Simulation summary

## BaCuSbTe3 (space group P21/m)
PBEsol results
unit cell volume (12 atoms): 378.3 Å³

## CdMnBi2 (space group P4/nmm)
PET-OMat-S (machine-learned potential) results
remark: not the ground state
unit cell volume: 204.2 Å³
number of atoms in the cell: 8

## La2Co2AlGe (space group P4mm)
PBEsol results
unit cell volume: 121.1 Å³
number of formula units Z: 1
volume per atom: 20.18 Å³

## CsBeAlF6 (space group P21/m)
r²SCAN results
unit cell volume (18 atoms): 266.0 Å³

## Cs2BaBr4 (space group I-42d)
r2SCAN+rVV10 results
unit cell volume (Z = 4): 1074 Å³

## Ga5InP6 (space group P3m1)
r²SCAN results
unit cell volume (Z = 1): 253.4 Å³

## Na2PdSe2 (space group Cmc21)
r²SCAN results
unit cell volume: 449.8 Å³
number of formula units Z: 4

## SmInS3 (space group Pmc21)
HSE06+D3 results
unit cell volume: 222.8 Å³
number of atoms in the cell: 10
volume per atom: 22.28 Å³

## Hf6CO (space group P-31c)
r²SCAN results
unit cell volume: 281.9 Å³
number of atoms in the cell: 16

## Ta2O5 (space group I4/mmm)
PBE results
unit cell volume: 269.4 Å³
number of atoms in the cell: 14

## LaNiAs (space group P63/mmc)
r²SCAN results
unit cell volume: 246.7 Å³
number of formula units Z: 4

## Hg2AsI (space group R3m)
LDA results
unit cell volume (hexagonal axes, 12 atoms): 384.5 Å³

## Cs2MnH5F (space group I4mm)
PBEsol results
unit cell volume (18 atoms): 338.5 Å³

## β-BaHfP2O8
r²SCAN results
unit cell volume: 178.7 Å³
number of atoms in the cell: 12

## Pt3Cd3In2 (space group Pmm2)
PBE results
unit cell volume: 151.6 Å³
number of atoms in the cell: 8

## YLiSSe (space group Cmm2)
MACE-MPA-0 (machine-learned potential) results
unit cell volume: 367.6 Å³
number of atoms in the cell: 16